trigonal MgZnS$_2$ (P3m1) by DFT (r2SCAN) -> largest linear electro-optic coefficient 1.51 pm/V, maximum electro-optic figure of merit n³r 14.7 pm/V, largest n³r divided by the dielectric constant along the field 1.94 pm/V
CdC7H2O6·3H2O (P1) by DFT (r2SCAN) -> largest linear electro-optic coefficient 2.26 pm/V, maximum electro-optic figure of merit n³r 12.1 pm/V, largest n³r divided by the dielectric constant along the field 2.20 pm/V
triclinic ZnIn$_2$Te$_3$Se (P1) by r2SCAN and r2SCAN+rVV10 -> largest linear electro-optic coefficient 7.26 pm/V, maximum electro-optic figure of merit n³r 180 pm/V, largest n³r divided by the dielectric constant along the field 15.5 pm/V
orthorhombic Li$_2$ZnGeO$_4$ (Pmn2$_1$) by DFT (r2SCAN) -> largest linear electro-optic coefficient 1.42 pm/V, maximum electro-optic figure of merit n³r 7.92 pm/V, largest n³r divided by the dielectric constant along the field 1.12 pm/V
IO2F (P212121) by r2SCAN and r2SCAN+rVV10 -> largest linear electro-optic coefficient 9.60 pm/V, maximum electro-optic figure of merit n³r 79.1 pm/V, largest n³r divided by the dielectric constant along the field 7.03 pm/V
tetragonal AgCd$_2$InS$_4$ (I-42m) by r2SCAN and r2SCAN+rVV10 -> largest linear electro-optic coefficient 3.45 pm/V, maximum electro-optic figure of merit n³r 50.6 pm/V, largest n³r divided by the dielectric constant along the field 5.51 pm/V
rhombohedral MgCdSe$_2$ (R3m) by r2SCAN and r2SCAN+rVV10 -> largest linear electro-optic coefficient 2.75 pm/V, maximum electro-optic figure of merit n³r 32.8 pm/V, largest n³r divided by the dielectric constant along the field 4.09 pm/V
BaHfSi3O9 (P-6c2) by DFT (r2SCAN) -> largest linear electro-optic coefficient 1.36 pm/V, maximum electro-optic figure of merit n³r 6.42 pm/V, largest n³r divided by the dielectric constant along the field 0.75 pm/V
triclinic SrSi$_7$P$_{10}$ (P1) by DFT (r2SCAN) -> largest linear electro-optic coefficient 5.81 pm/V, maximum electro-optic figure of merit n³r 185 pm/V, largest n³r divided by the dielectric constant along the field 10.8 pm/V
ZnGeN2 (I-42d) by DFT (r2SCAN) -> largest linear electro-optic coefficient 0.42 pm/V, maximum electro-optic figure of merit n³r 5.60 pm/V, largest n³r divided by the dielectric constant along the field 0.56 pm/V
monoclinic HfSnSi$_2$O$_7$ (C2) by DFT (r2SCAN) -> largest linear electro-optic coefficient 15.9 pm/V, maximum electro-optic figure of merit n³r 118 pm/V, largest n³r divided by the dielectric constant along the field 3.50 pm/V
tetragonal Sr$_2$Ag$_2$SeSF$_2$ (P4mm) by DFT (r2SCAN) -> largest linear electro-optic coefficient 0.35 pm/V, maximum electro-optic figure of merit n³r 2.95 pm/V, largest n³r divided by the dielectric constant along the field 0.25 pm/V
rhombohedral CaMg$_3$(CO$_3$)$_4$ (R32) by DFT (r2SCAN) -> largest linear electro-optic coefficient 1.82 pm/V, maximum electro-optic figure of merit n³r 8.27 pm/V, largest n³r divided by the dielectric constant along the field 1.06 pm/V
TlGe3TaO9 (P-6c2) by DFT (r2SCAN) -> largest linear electro-optic coefficient 5.30 pm/V, maximum electro-optic figure of merit n³r 32.6 pm/V, largest n³r divided by the dielectric constant along the field 2.31 pm/V